Computed values

[RPBE] calomel (mercury monochloride) (remark: it relaxed far from the starting structure; the highest polar mode's): TO phonon at Γ = 268 cm⁻¹
[revPBE+D3] YAG (yttrium aluminium garnet) (Ia-3d, no. 230) (remark: the highest polar mode's): TO phonon at Γ = 780 cm⁻¹
[r2SCAN+rVV10, harmonic] rock-salt lanthanum monosulphide: TO phonon at Γ = 264 cm⁻¹